First-principles data

Formula, Symmetry, Functional, Result
trigonal Sn2AuCu2, P3m1, PET-OMat-S (machine-learned potential), cell volume V (Z = 1) 96.09 Å³
tetragonal InZn3Mg4, P4/mmm, GGA-PBEsol, cell volume V 149.0 Å³; number of formula units Z 1
tetragonal PbBa4O5, I4, r²SCANh, cell volume V 410.2 Å³; number of formula units Z 2; volume per atom 20.51 Å³
Ta2IrAl3, P63/mmc, HSEsol+SOC, cell volume V 179.4 Å³; number of atoms in the cell 12; volume per atom 14.95 Å³
cubic In5Mg3Au4, P-43m, rev-vdW-DF2, cell volume V 279.5 Å³; number of formula units Z 1
trigonal V2HoK3O8, P-3m1, PBE+U, cell volume V 239.3 Å³; number of formula units Z 1; volume per atom 17.09 Å³
Mn2SnTe4, Pnma, r²SCAN+rVV10, cell volume V 849.0 Å³; number of formula units Z 4
orthorhombic Ti3SiO, Cmcm, r²SCAN+rVV10, cell volume V (Z = 4) 257.4 Å³
Co2TiRuSi8, Pmm2, GGA-PBE, cell volume V (Z = 1) 171.0 Å³; volume per atom 14.25 Å³
orthorhombic ZnCdS2, Ima2, MACE-MPA-0 (machine-learned potential), cell volume V 739.0 Å³; number of formula units Z 8
CuAu-type IrNb, -, GGA-PBEsol, cell volume V 31.07 Å³; number of formula units Z 1; volume per atom 15.54 Å³
triclinic NbGd3O7, P-1, r²SCAN, cell volume V (22 atoms) 302.3 Å³